DFT results

Formula, Space group, Method, Share of polar phonons in the pure crystal's scattering of holes at 900 K [%], Ratio of the best axis's peak power factor with holes at 900 K by AMSET to the worst axis's at that doping, Peak power factor with holes at 900 K by AMSET along the best axis [μW/(cm K²)], Conductivity with 10¹⁹ holes per cm³ at 900 K by AMSET [S/cm], Mobility with 10¹⁹ holes per cm³ at 900 K by AMSET [cm²/(V s)]
MgGeP2, I-42d, "AMSET without the carriers' screening of phonons (r2SCAN's bands fitted to HSE06's, with spin-orbit coupling)", 88, 1.1, 25.6, 28, 17